DFT results

crystal, symmetry, theory, cohesive energy by the RPA [eV per atom], formation energy by the RPA [eV per atom]
tetragonal Ni₄CaSi₄, I4/m, the RPA on formation and cohesion (on r2SCAN's orbitals), 4.47, -0.42
Nb4AlC3, P63/mmc, the RPA on formation and cohesion (on r2SCAN's orbitals), 7.22, -0.674
trigonal Ba₂BO₃Br, P3̄m1, the RPA on formation and cohesion (on r2SCAN's orbitals), 5.53, -2.99
tetragonal AgCu₃, P4/nmm, the RPA on formation and cohesion (on r2SCAN's orbitals), 3.09, 0.034
orthorhombic BiRaO₂Br, Cmcm, the RPA on formation and cohesion (on r2SCAN's orbitals), 4.10, -2.102
orthorhombic Al₂CaSe₂S₂, Cccm, the RPA on formation and cohesion (on r2SCAN's orbitals), 4.16, -1.56